{"compound": "Ir2Se3O9", "space_group": "P63/m, No. 176", "method": "DFT (r2SCAN)", "cell volume per atom [A^3/atom]": 17.7}
{"compound": "barium silver magnesium fluoride (BaAgMgF6)", "space_group": "C2/m, No. 12", "method": "DFT (r2SCAN)", "electron effective mass along b [m_0]": 7.5}
{"compound": "Al2Ga3P3Sb2", "space_group": "R3m, No. 160", "method": "DFT-PBEsol", "N(E) within ~0.2 eV of EF [states/eV per atom]": 0.032}
{"compound": "potassium strontium cadmium fluoride (K2SrCdF6)", "space_group": "P21/c, No. 14", "method": "DFT (r2SCAN)", "nearest-neighbour bond length d(Cd–F) [Å]": 2.23, "nearest-neighbour bond length d(Sr–F) [Å]": 2.39, "nearest-neighbour bond length d(K–F) [Å]": 2.64}
{"compound": "Ta3C2", "space_group": "R-3m", "method": "HISS+SOC", "theoretical E_gap [eV]": 0.00}
{"compound": "Ba3CrNp2O9", "space_group": "Cm", "method": "r2SCAN+U", "E_f [eV/atom]": -3.19}
{"compound": "V5CN4", "space_group": "R-3m, No. 166", "method": "DFT-PBEsol", "N(E) within ~0.2 eV of EF [states/eV per atom]": 0.771}
{"compound": "Y3ZnAl3Si2", "space_group": "P-62m", "method": "hybrid DFT (HSE06)", "remark": "without LO-TO splitting", "maximum zone-center phonon frequency (no LO-TO splitting) [cm⁻¹]": 296}
{"compound": "Ba2CoB2O6", "space_group": "C2/m, No. 12", "system": "at 600 kelvin", "method": "r2SCAN+U", "cutoff frequency for 50% of the phonon heat transport in 100 nm grains [cm⁻¹]": 68, "cutoff frequency for 90% of the phonon heat transport in 100 nm grains [cm⁻¹]": 273}
{"compound": "Fe3PdSb8", "space_group": "P2/m", "method": "DFT (r2SCAN)", "net magnetic moment μ [Bohr magnetons per atom]": 0.00}
{"compound": "C16H14N4S2", "space_group": "Pc, No. 7", "method": "r2SCAN+rVV10 shifted to the HSE06 gap", "photon energy hν at the 1 per micron onset of direct absorption [eV]": 4.24, "theoretical blueshift of the absorption onset from the bandgap [eV]": 0.30, "photon energy hν at the 10 per micron onset of direct absorption [eV]": 4.56, "α at 589 nm (direct transitions only) [per μm]": 0.00, "theoretical maximum power conversion efficiency of a 0.5 μm thick solar cell from direct absorption [%]": 0.0}
{"compound": "NbBaO2N", "space_group": "P4mm, No. 99", "method": "DFT (r2SCAN)", "single-crystal elastic constant C11 [GPa]": 292, "single-crystal elastic constant C12 [GPa]": 109, "single-crystal elastic constant C13 [GPa]": 82.5, "single-crystal elastic constant C33 [GPa]": 75.6, "single-crystal elastic constant C44 [GPa]": 79.9, "single-crystal elastic constant C66 [GPa]": 106}
{"compound": "Ba8Sr6Ni", "space_group": "R-3", "method": "DFT (r2SCAN)", "average volume of barium atoms by Bader partitioning [Å³]": 52.8, "average volume of strontium atoms by Bader partitioning [Å³]": 69.8, "average volume of nickel atoms by Bader partitioning [Å³]": 43.0}
{"compound": "V-Mn-Fe compound V3MnFe", "space_group": "C2/m, No. 12", "method": "DFT (r2SCAN)", "net magnetic moment μ [Bohr magnetons per atom]": 0.12}
{"compound": "hafnium titanium molybdenum nitride (HfTi2MoN4)", "space_group": "P-3m1, No. 164", "method": "r2SCAN+SOC", "remark": "doubtful: it includes the strain energy of another functional's geometry", "E_f [eV/atom]": -1.31}
{"compound": "HfSnSe3Te", "space_group": "P3m1", "method": "r2SCAN+rVV10", "E_f [eV/atom]": -0.85}
{"compound": "Hf2TaS3Te3", "space_group": "P3m1", "method": "rVV10", "ρ [g cm⁻³]": 7.316, "average nearest-neighbor distance ⟨dNN⟩ [Å]": 2.701, "unit-cell edge length a [Å]": 3.726, "unit cell dimension c [Å]": 19.20, "average Ta-site bond length (3 nearest neighbors) [Å]": 2.532}
{"compound": "Cu5RuBr12", "space_group": "C2/m", "system": "99Ru Mössbauer spectrum", "method": "r2SCAN+rVV10", "δ(Ru) relative to metallic Ru [mm/s]": -0.70, "Ru quadrupole interaction eQV_zz [mm/s]": 0.57, "electric field gradient (EFG) Vzz at ruthenium nuclei [×10²¹ V/m²]": 7.33, "EFG asymmetry parameter η at the Ru site": 0.72}
{"compound": "BeAg2SiSe4", "space_group": "I-4, No. 82", "method": "Boltzmann equation in r2SCAN+rVV10", "fractional contribution of intermode tunnelling to κph at room temperature from the phonon Boltzmann equation in r2SCAN [%]": 19.96, "ratio of maximum to minimum directional lattice thermal conductivity at room temperature from the Boltzmann transport equation with the r2SCAN functional": 1.48, "lattice thermal conductivity along the least conductive direction at room temperature (BTE, r2SCAN) [W/(m K)]": 0.59, "mean relative phonon linewidth at room temperature (dispersion-corrected r2SCAN) [%]": 4.8, "lattice thermal conductivity (κxx + κyy + κzz)/3 at room temperature (r2SCAN, BTE) [W/(m K)]": 0.78}
{"compound": "thallium samarium telluride (Tl9SmTe6)", "space_group": "I4/m, No. 87", "system": "point defect V_Tl^0, under Tl-rich growth conditions, 2a site at x = 0, y = 0, z = 0", "method": "r2SCAN+rVV10", "formation enthalpy [eV]": 0.80}
{"compound": "Gd2O3(110) [Ia-3] grown on ZnTe(110) [F-43m]", "method": "r2SCAN+rVV10", "work of interfacial separation [J m-2]": 0.538, "shortest film–substrate distance [Å]": 1.89, "dipole potential step across the interface [eV]": -1.14}
{"compound": "AlPOS3", "space_group": "P1, No. 1", "method": "DFT-PBEsol", "G_VRH [GPa]": 18.65, "VRH Young's modulus [GPa]": 44.99, "ν (Hill average)": 0.206, "longitudinal sound speed in the polycrystalline material [km/s]": 4.684, "shear sound speed (polycrystalline) [km/s]": 2.849}
{"compound": "Fe-Pt-Cu compound FePt6Cu5", "space_group": "Immm, No. 71", "method": "DFT (r2SCAN)", "single-crystal elastic constant C11 [GPa]": 293, "single-crystal elastic constant C12 [GPa]": 189, "single-crystal elastic constant C13 [GPa]": 184, "single-crystal elastic constant C22 [GPa]": 242, "single-crystal elastic constant C23 [GPa]": 187, "single-crystal elastic constant C33 [GPa]": 298}
{"compound": "Ba2CrS3", "space_group": "Pnma", "method": "r2SCAN+rVV10", "modulus of rigidity (G) [GPa]": 21.5, "Young's modulus of elasticity [GPa]": 56.0, "transverse contraction ratio": 0.30, "ρ [g cm⁻³]": 4.38, "bulk modulus B [GPa]": 46.5, "universal anisotropy index A^U": 0.54}